Simulation summary

[r²SCAN+rVV10] P-4m2 AlGaAs2(112) [zincblende (110)] on I-42d ZnGeAs2(110), fit 2 (remark: not checked against measurements): valence offset (film less substrate) = -0.35 eV, conduction offset (film less substrate) = 0.42 eV
[r²SCAN+U+rVV10] Rb3PbCr2Br9 in Cm, #8: sizes of spin moments (with spin-orbit coupling, Cr) = 3.58 μB, net spin moment (with spin-orbit coupling) = 7.99 μB per formula unit
[r2SCAN] NaEuAsS4 in Ama2, #40: hole mass (along a) = 27 m_e
[r²SCAN+U] Rb3K2PuO6 in C2/m, #12: magnetisation = 0.051 T
[r2SCAN] CsCaZrF7 in Cmcm: energy above hull = 0.0 meV/atom, cohesive energy = 5.43 eV/atom, density = 3.89 g/cm³
[r²SCAN+rVV10] Pm-3m YAg(110) on Fm-3m PbS(110): shortest distance across = 2.61 Å
[r²SCAN + spin-orbit coupling] Ge3Te2Se in P-3m1, #164, mobile electrons (remark: The undoped crystal's own electrons and holes change the coefficient by 10 μV/K or more up to 10¹⁸ per cm³ at 300 K, up to 10¹⁹ at 600 K and up to 10²⁰ at 900 K, and the second set's often at heavier doping and lower temperature too. Those values, of which some even have their sign reversed, hang on the gap, and on giving electrons and holes the same relaxation time. r2SCAN usually makes a gap too narrow. HSE06 gives these bands a gap of 0.29 eV): highest power factor over relaxation time (300 K) = 83 ×10¹⁰ W/(m K² s), highest power factor over relaxation time (600 K) = 260 ×10¹⁰ W/(m K² s), highest power factor over relaxation time (900 K) = 420 ×10¹⁰ W/(m K² s)
[r²SCAN+rVV10] AgMgIn4Se8 in R3m, #160: band centre from the Fermi level (filled shells, Se 4p) = -2.21 eV
[a dielectric-dependent hybrid + spin-orbit coupling] β-Ga1.75Al0.25O3/β-Al0.75In0.5Ga0.75O3 heterostructure, (001) orientation, at the in-plane lattice constant of β-Ga2O3 (remark: this method failed a lab check: barrier for holes): hole barrier from the first layer into the second = -0.116 eV
[r2SCAN] IrCu3Zn in P21/m, #11: electrons per atom (filled shells, Ir 5d) = 8.5, band centre from the Fermi level (filled shells, Ir 5d) = -2.53 eV, electrons per atom (filled shells, Cu 3d) = 9.8, band centre from the Fermi level (filled shells, Cu 3d) = -2.96 eV, electrons per atom (filled shells, Zn 3d) = 10, band centre from the Fermi level (filled shells, Zn 3d) = -7.56 eV
[SCAN+rVV10] Cd4HgS3Te2 in Cm, #8, (010) surface plane, 4.3 Å slab: calculated band gap = 2.18 eV
[HSEsol] NaYSnS4 in P2/c, #13: calculated band gap = 2.53 eV